Calculated properties

Sr<sub>3</sub>In<sub>2</sub>Sn<sub>2</sub> [C2/m, no. 12] by r²SCAN -> Sr 4d partial density of states at the Fermi level per eV per Sr atom 0.31, In 5s partial density of states at the Fermi level per eV per In atom 0.024, In 5p partial density of states at the Fermi level per eV per In atom 0.34, Sn 5s partial density of states at the Fermi level per eV per Sn atom 0.019, Sn 5p partial density of states at the Fermi level per eV per Sn atom 0.31
LaZn<sub>4</sub>Si<sub>3</sub> [P4/mmm, no. 123] by r²SCAN -> La 5d partial density of states at the Fermi level per eV per La atom 0.29, La 4f partial density of states at the Fermi level per eV per La atom 0.12, Zn 3d partial density of states at the Fermi level per eV per Zn atom 0.008, Si 3p partial density of states at the Fermi level per eV per Si atom 0.18
DyZn<sub>2</sub> [Imma, no. 74] by r²SCAN -> Dy 5d partial density of states at the Fermi level per eV per Dy atom 1.05, Zn 3d partial density of states at the Fermi level per eV per Zn atom 0.012
Zr<sub>4</sub>NS [I4<sub>1</sub>md, no. 109] by r²SCAN -> Zr 4d partial density of states at the Fermi level per eV per Zr atom 0.68, N 2p partial density of states at the Fermi level per eV per N atom 0.083, S 3p partial density of states at the Fermi level per eV per S atom 0.078
Ti15TaO32 [P-4m2] by r²SCAN+U -> Ti 3d partial density of states at the Fermi level per eV per Ti atom 0.29, Ta 5d partial density of states at the Fermi level per eV per Ta atom 0.12, O 2p partial density of states at the Fermi level per eV per O atom 0.008
Ca<sub>3</sub>Au<sub>3</sub>Zn<sub>2</sub> [Cmcm, no. 63] by r²SCAN -> Ca 3d partial density of states at the Fermi level per eV per Ca atom 0.39, Au 5d partial density of states at the Fermi level per eV per Au atom 0.043, Zn 3d partial density of states at the Fermi level per eV per Zn atom 0.005
Sc3AuAl2 [P4/mmm] by r²SCAN -> Sc 3d partial density of states at the Fermi level per eV per Sc atom 0.77, Au 5d partial density of states at the Fermi level per eV per Au atom 0.14, Al 3p partial density of states at the Fermi level per eV per Al atom 0.20
BaCuGe [P-6m2, no. 187] by r²SCAN -> Ba 5d partial density of states at the Fermi level per eV per Ba atom 0.47, Cu 3d partial density of states at the Fermi level per eV per Cu atom 0.25, Ge 4s partial density of states at the Fermi level per eV per Ge atom 0.021, Ge 4p partial density of states at the Fermi level per eV per Ge atom 1.22
ScNi<sub>6</sub>P<sub>4</sub> [P-6m2, no. 187] by r²SCAN -> Sc 3d partial density of states at the Fermi level per eV per Sc atom 0.38, Ni 3d partial density of states at the Fermi level per eV per Ni atom 0.40, P 3p partial density of states at the Fermi level per eV per P atom 0.27
Li2UTe3 [C2/m] by r²SCAN+rVV10 -> U 6d partial density of states at the Fermi level per eV per U atom 0.063, U 5f partial density of states at the Fermi level per eV per U atom 0.77, Te 5s partial density of states at the Fermi level per eV per Te atom 0.003, Te 5p partial density of states at the Fermi level per eV per Te atom 0.050
Fe<sub>16</sub>SiC<sub>4</sub> [C2/m, no. 12] by r²SCAN -> Fe 3d partial density of states at the Fermi level per eV per Fe atom 0.53, Si 3p partial density of states at the Fermi level per eV per Si atom 0.26, C 2p partial density of states at the Fermi level per eV per C atom 0.24
MgAg<sub>2</sub>Au [I-4m2, no. 119] by r²SCAN -> Ag 4d partial density of states at the Fermi level per eV per Ag atom 0.036, Au 5d partial density of states at the Fermi level per eV per Au atom 0.057
Sr<sub>2</sub>AuGa [P2<sub>1</sub>/m, no. 11] by r²SCAN -> Sr 4d partial density of states at the Fermi level per eV per Sr atom 0.50, Au 5d partial density of states at the Fermi level per eV per Au atom 0.091, Ga 4s partial density of states at the Fermi level per eV per Ga atom 0.024, Ga 4p partial density of states at the Fermi level per eV per Ga atom 1.15
FeRuAlSi [F-43m] by r²SCAN -> Fe 3d partial density of states at the Fermi level per eV per Fe atom 1.43, Ru 4d partial density of states at the Fermi level per eV per Ru atom 0.61, Al 3p partial density of states at the Fermi level per eV per Al atom 0.10, Si 3p partial density of states at the Fermi level per eV per Si atom 0.089
V<sub>6</sub>Mo<sub>5</sub>Pt [Immm, no. 71] by r²SCAN -> V 3d partial density of states at the Fermi level per eV per V atom 0.45, Mo 4d partial density of states at the Fermi level per eV per Mo atom 0.39, Pt 5d partial density of states at the Fermi level per eV per Pt atom 0.24
SrLaRh<sub>2</sub>Al<sub>4</sub> [Amm2, no. 38] by r²SCAN -> Sr 4d partial density of states at the Fermi level per eV per Sr atom 0.32, La 5d partial density of states at the Fermi level per eV per La atom 0.64, La 4f partial density of states at the Fermi level per eV per La atom 0.075, Rh 4d partial density of states at the Fermi level per eV per Rh atom 0.34, Al 3p partial density of states at the Fermi level per eV per Al atom 0.38
C15 YbRh<sub>2</sub> by r²SCAN -> Yb 5d partial density of states at the Fermi level per eV per Yb atom 0.20, Yb 4f partial density of states at the Fermi level per eV per Yb atom 3.81, Rh 4d partial density of states at the Fermi level per eV per Rh atom 0.93
ordered ZrIn<sub>0.8</sub>Ga<sub>0.2</sub> [P4/mmm, no. 123] by r²SCAN -> Zr 4d partial density of states at the Fermi level per eV per Zr atom 0.85, In 5s partial density of states at the Fermi level per eV per In atom 0.026, In 5p partial density of states at the Fermi level per eV per In atom 0.16, Ga 4s partial density of states at the Fermi level per eV per Ga atom 0.035, Ga 4p partial density of states at the Fermi level per eV per Ga atom 0.20
MgNiCu<sub>2</sub> [I4/mmm, no. 139] by r²SCAN -> Ni 3d partial density of states at the Fermi level per eV per Ni atom 0.60, Cu 3d partial density of states at the Fermi level per eV per Cu atom 0.095
NaSr2WO6 [P21/c] by r²SCAN -> Sr 4d partial density of states at the Fermi level per eV per Sr atom 0.018, W 5d partial density of states at the Fermi level per eV per W atom 0.006, O 2p partial density of states at the Fermi level per eV per O atom 0.24
ordered ScMg<sub>0.75</sub>Zn<sub>0.25</sub> [P4/mmm, no. 123] by r²SCAN -> Sc 3d partial density of states at the Fermi level per eV per Sc atom 1.25, Zn 3d partial density of states at the Fermi level per eV per Zn atom 0.022
KTl<sub>3</sub>Np<sub>2</sub>Te<sub>6</sub> [C2/m, no. 12] by r²SCAN+rVV10 -> Tl 6s partial density of states at the Fermi level per eV per Tl atom 0.17, Tl 6p partial density of states at the Fermi level per eV per Tl atom 0.026, Np 6d partial density of states at the Fermi level per eV per Np atom 0.14, Np 5f partial density of states at the Fermi level per eV per Np atom 0.64, Te 5s partial density of states at the Fermi level per eV per Te atom 0.006, Te 5p partial density of states at the Fermi level per eV per Te atom 0.34
Mo<sub>3</sub>Cr<sub>3</sub>Si<sub>2</sub> [R32, no. 155] by r²SCAN -> Mo 4d partial density of states at the Fermi level per eV per Mo atom 0.44, Cr 3d partial density of states at the Fermi level per eV per Cr atom 0.83, Si 3p partial density of states at the Fermi level per eV per Si atom 0.10
V<sub>5</sub>Mo<sub>4</sub>Ni [P4/mmm, no. 123] by r²SCAN -> V 3d partial density of states at the Fermi level per eV per V atom 0.73, Mo 4d partial density of states at the Fermi level per eV per Mo atom 0.46, Ni 3d partial density of states at the Fermi level per eV per Ni atom 0.70
Ba<sub>3</sub>Zn<sub>4</sub>Al<sub>2</sub> [C2/m, no. 12] by r²SCAN -> Ba 5d partial density of states at the Fermi level per eV per Ba atom 0.98, Zn 3d partial density of states at the Fermi level per eV per Zn atom 0.010, Al 3p partial density of states at the Fermi level per eV per Al atom 0.53
Ca6ZnGa [I4/mmm] by r²SCAN -> Ca 3d partial density of states at the Fermi level per eV per Ca atom 0.52, Zn 3d partial density of states at the Fermi level per eV per Zn atom 0.007, Ga 4s partial density of states at the Fermi level per eV per Ga atom 0.030, Ga 4p partial density of states at the Fermi level per eV per Ga atom 0.58
Ba<sub>2</sub>RhPtSn<sub>4</sub> [Amm2, no. 38] by r²SCAN -> Ba 5d partial density of states at the Fermi level per eV per Ba atom 0.35, Rh 4d partial density of states at the Fermi level per eV per Rh atom 0.50, Pt 5d partial density of states at the Fermi level per eV per Pt atom 0.22, Sn 5s partial density of states at the Fermi level per eV per Sn atom 0.043, Sn 5p partial density of states at the Fermi level per eV per Sn atom 0.37
RuB<sub>4</sub> [Pmmn, no. 59] by r²SCAN -> Ru 4d partial density of states at the Fermi level per eV per Ru atom 0.13, B 2p partial density of states at the Fermi level per eV per B atom 0.034
Pr5CuBi3 [P63/mcm] by r²SCAN+rVV10 -> Pr 5d partial density of states at the Fermi level per eV per Pr atom 1.22, Cu 3d partial density of states at the Fermi level per eV per Cu atom 0.077, Bi 6s partial density of states at the Fermi level per eV per Bi atom 0.010, Bi 6p partial density of states at the Fermi level per eV per Bi atom 0.089
CrSnO<sub>2</sub> [R-3m, no. 166] by r²SCAN+U -> Cr 3d partial density of states at the Fermi level per eV per Cr atom 0.022, Sn 5s partial density of states at the Fermi level per eV per Sn atom 0.12, Sn 5p partial density of states at the Fermi level per eV per Sn atom 0.18, O 2p partial density of states at the Fermi level per eV per O atom 0.023
TaCoP [P2<sub>1</sub>/m, no. 11] by r²SCAN -> Ta 5d partial density of states at the Fermi level per eV per Ta atom 0.74, Co 3d partial density of states at the Fermi level per eV per Co atom 0.89, P 3p partial density of states at the Fermi level per eV per P atom 0.097
Sr<sub>2</sub>Fe<sub>4</sub>CP<sub>3</sub> [Amm2, no. 38] by r²SCAN -> Sr 4d partial density of states at the Fermi level per eV per Sr atom 0.14, Fe 3d partial density of states at the Fermi level per eV per Fe atom 0.54, C 2p partial density of states at the Fermi level per eV per C atom 0.14, P 3p partial density of states at the Fermi level per eV per P atom 0.12